Calculated properties

formula; symmetry; method; energy above the hull (EAH) [meV per atom]; cohesive energy [eV per atom]; density of states at the Fermi level [per eV per atom]; unrenormalized Sommerfeld coefficient γ0 [mJ/(mol K²)]; ρ [g cm⁻³]; formation energy with SOC [eV per atom]
Y8GeSb3Te4; R-3m; r2SCAN+rVV10; 4; 5.09; 0.35; 13.3; 5.97; -1.511
RhCu₂Au; I4/mmm, No. 139; r2SCAN meta-GGA; 74; 4.12; 0.74; 7.00; 13.05; 0.024
Nb₂IrSi₂; P4/mbm, No. 127; r2SCAN meta-GGA; 96; 6.59; 0.89; 10.45; 9.55; -0.720
Zr2PtGa3; Fmmm; r2SCAN meta-GGA; 87; 5.04; 0.39; 5.58; 9.29; -0.771